First-principles data

We ran PET-OMat-S (machine-learned potential) on orthorhombic V₅Mn₆Si in #65 and found that its volume of the unit cell (24 atoms) is 280.7 Å³.
We ran PET-MAD-S 1.6 (machine-learned potential) on cubic ordered Mg₀.₂₅Zn₀.₇₅Se in #215 and found that its volume of the unit cell (8 atoms) is 188.6 Å³.
When hexagonal BiPO4 in P3121 is calculated with r2SCAN+rVV10, the volume of the unit cell (18 atoms) is 270.7 Å³.
When orthorhombic Y₂Se in #63 is calculated with r2SCAN+rVV10, the volume of the unit cell is 331.3 Å³, the number of formula units Z is 4 and the volume per atom is 27.61 Å³.
We ran SevenNet-l3i5 (machine-learned potential) on rhombohedral NaTiSe₂ in #166 and found that its volume of the unit cell (hexagonal axes) is 259.3 Å³ and its number of atoms in the cell is 12.
When orthorhombic Ta₃Nb₂O₁₁ClF in #63 is calculated with r2SCAN+D4, the volume of the unit cell (Z = 4) is 1071 Å³ and the volume per atom is 14.87 Å³.
When orthorhombic Fe₄TeSeO₁₂ in #65 is calculated with DFT-PBEsol, the volume of the unit cell (Z = 2) is 342.4 Å³.
When tetragonal Mg₃Ga₂Si₃N₈ in #81 is calculated with r2SCAN+rVV10, the volume of the unit cell is 171.0 Å³, the number of atoms in the cell is 16 and the volume per atom is 10.69 Å³.